Calculated properties

crystal & symmetry & method & hyperbolic window width [eV] & mean imaginary part of the interband dielectric function from 800 to 2500 nm \\
\hline
BaPt$_{2}$BiSb & P2$_{1}$/m, no. 11 & r2SCAN+rVV10 & 0.00 & 28 \\
Rh$_{2}$Ir & Immm, no. 71 & r²SCAN & 0.00 & 79 \\
Ta4Nb4Rh & I4/mmm & r²SCAN & 0.00 & 54 \\
Ca$_{6}$CuSb$_{2}$ & P$\bar{6}$2m, no. 189 & r2SCAN+rVV10 & 0.15 & 22 \\
Ca$_{2}$NiSn$_{8}$ & P4/mmm, no. 123 & r²SCAN & 0.00 & 86 \\
Pd$_{6}$GeBi & P4/mmm, no. 123 & r²SCAN & 0.00 & 33 \\
Ca$_{3}$RhSn & Fmmm, no. 69 & r²SCAN & 0.00 & 22 \\
La$_{4}$MgZn$_{5}$ & P4/mmm, no. 123 & r²SCAN & 0.00 & 47 \\
BaMgCuGa & R3m, no. 160 & r²SCAN & 0.00 & 33 \\
Sr$_{2}$Rh$_{3}$Ge$_{5}$ & Ibam, no. 72 & r²SCAN & 0.00 & 36 \\
NiZn$_{2}$ & P4/mmm, no. 123 & r²SCAN & 0.00 & 6.5 \\
Sc$_{2}$RhIrAl$_{4}$ & Amm2, no. 38 & r²SCAN & 0.00 & 34 \\
SrPdCuSb2 & P4/nmm & r²SCAN & 0.00 & 25 \\
LaNiZn$_{3}$ & Cmcm, no. 63 & r²SCAN & 0.00 & 47 \\
La$_{3}$Au$_{4}$Zn$_{2}$ & C2/m, no. 12 & r²SCAN & 0.00 & 45 \\
SrAgZn$_{11}$ & C2/m, no. 12 & r²SCAN & 0.00 & 55 \\
La$_{2}$Mg$_{4}$CuAg & Amm2, no. 38 & r²SCAN & 0.00 & 40 \\
Y$_{2}$ZnIn & P4/mmm, no. 123 & r²SCAN & 0.05 & 18 \\
Zr$_{3}$Zn$_{5}$ & Amm2, no. 38 & r²SCAN & 0.00 & 38 \\
YCo3 & R-3m & r²SCAN & 0.00 & 45 \\
Ti3NbPd2 & P4/mmm & r²SCAN & 0.00 & 51 \\
BaCu4As2 & Cmmm & r²SCAN & 0.00 & 7.9 \\
Al$_{2}$SbO$_{6}$ & P4$_{2}$/mnm, no. 136 & r²SCAN & 0.00 & 1.9 \\
Zn6Al & P4/nbm & r²SCAN & 0.00 & 91 \\
Ba$_{2}$Pd$_{4}$SnAs$_{3}$ & P$\bar{4}$m2, no. 115 & r²SCAN & 0.00 & 30 \\
Sr$_{2}$Au$_{3}$Zn$_{5}$ & Ibam, no. 72 & r²SCAN & 0.00 & 41 \\
Ta6NbRu2 & C2/m & r²SCAN & 0.00 & 55 \\
Pd4Bi3 & I4/mmm & r²SCAN & 0.00 & 51 \\
Ni$_{4}$Cu$_{3}$Sn & Pmma, no. 51 & r²SCAN & 0.00 & 42 \\
YAl & Cmcm, no. 63 & r²SCAN & 0.00 & 25 \\
Cu$_{15}$Al$_{4}$Si & P4/mmm, no. 123 & r²SCAN & 0.00 & 13 \\
NbRhIr$_{4}$ & Cmmm, no. 65 & r²SCAN & 0.00 & 69 \\